First-principles data

r2SCAN gives AlLiO2 in I41/amd a cell volume of 124.2 Å³ and a number of atoms in the cell of 16.
PBEsol gives Ga2MgO3Se in P1 a cell volume (7 atoms) of 107.5 Å³ and a volume per atom of 15.36 Å³.
TM predicts that Mg2HfGeO6 in R3 (remark: doubtful: the cell isn't fully relaxed) has a cell volume (hexagonal axes, Z = 3) of 315.9 Å³.
r2SCAN predicts that MnIF7 in C2/m has a cell volume (Z = 4) of 537.5 Å³ and a volume per atom of 14.93 Å³.
RPBE gives Heusler AlTiCo2 in Fm-3m a cell volume (16 atoms) of 203.2 Å³.
BLYP gives NiPd5GeSi2 in Amm2 a cell volume of 276.3 Å³ and a number of atoms in the cell of 18.
PET-OMat-S (machine-learned potential) gives CuBS2 in I-42d a cell volume of 227.2 Å³ and a number of atoms in the cell of 16.
HSE06 predicts that Sc6Mg2O in Fm-3m has a cell volume (Z = 4) of 754.7 Å³ and a volume per atom of 20.96 Å³.
LDA gives Cd4SSe2Te in R3m a cell volume (hexagonal axes) of 655.4 Å³, a number of formula units Z of 3 and a volume per atom of 27.31 Å³.
MACE-MPA-0 (machine-learned potential) predicts that TaTi2Ge3 in Pmmm has a cell volume (Z = 1) of 96.95 Å³.
PBEsol predicts that NbHfSr2O6 in I4/m has a cell volume (Z = 2) of 263.6 Å³.
r2SCAN predicts that La2Y2Si2O in I4/mmm has a cell volume (14 atoms) of 339.8 Å³ and a volume per atom of 24.27 Å³.
r2SCAN+rVV10 gives PtF3 in P-1 a cell volume (16 atoms) of 217.3 Å³ and a volume per atom of 13.58 Å³.
revTPSS predicts that L12 AlTi3 has a cell volume of 64.31 Å³ and a number of formula units Z of 1.
r2SCAN gives VCr2Rh9 in P4/mmm a cell volume of 162.8 Å³ and a number of atoms in the cell of 12.
r2SCAN gives TiMgCaO4 in Pnma a cell volume of 366.2 Å³ and a number of atoms in the cell of 28.
MACE-MPA-0 (machine-learned potential) gives SnNiF6 in R-3 a cell volume (hexagonal axes) of 331.1 Å³ and a number of formula units Z of 3.
revPBE predicts that C15 Pt2Gd has a cell volume (24 atoms) of 468.5 Å³.
PBE predicts that Zr3Hf2N5 in R-3m has a cell volume (hexagonal axes) of 359.4 Å³, a number of formula units Z of 3 and a volume per atom of 11.98 Å³.
PBEsol predicts that Al3ScGeO8 in Cm has a cell volume of 278.5 Å³ and a number of formula units Z of 2.
rev-vdW-DF2 gives SiC in P-6m2 a cell volume (4 atoms) of 55.17 Å³ and a volume per atom of 13.79 Å³.
HSE06 gives Ag9Li in Pmmm a cell volume of 175.4 Å³ and a number of atoms in the cell of 10.
LAK gives SeO2 in P42/mbc a cell volume (24 atoms) of 371.5 Å³.
optPBE-vdW gives GaRu2Sc3 in P4/mmm a cell volume (Z = 1) of 104.7 Å³.
r2SCAN predicts that La2CBr in P63/mmc has a cell volume of 201.4 Å³, a number of formula units Z of 2 and a volume per atom of 25.17 Å³.
HSE06 predicts that CdAg2GeSeTe3 in Cm has a cell volume of 494.2 Å³ and a number of formula units Z of 2.
PET-OMat-S (machine-learned potential) predicts that Pd3RhCoFe5 in P4mm has a cell volume (Z = 1) of 132.5 Å³.
MACE-MPA-0 (machine-learned potential) gives ordered ScGa0.5Al0.5S3 in R3 a cell volume (hexagonal axes, 30 atoms) of 590.1 Å³.
r2SCAN gives BaSc2As2 in I4/mmm a cell volume (10 atoms) of 271.0 Å³.
MACE-MPA-0 (machine-learned potential) predicts that ScInN2 in Pmn21 has a cell volume of 123.4 Å³ and a number of atoms in the cell of 8.
r2SCAN predicts that Ga3InN4 in Amm2 has a cell volume of 199.2 Å³, a number of formula units Z of 2 and a volume per atom of 12.45 Å³.
MS2 gives calcite LuBO3 in R-3c a cell volume (hexagonal axes) of 336.8 Å³, a number of atoms in the cell of 30 and a volume per atom of 11.23 Å³.